## ordered Ca3In1.5Al0.5 (#11)
r2SCAN results
volume per atom: 30 Å³/atom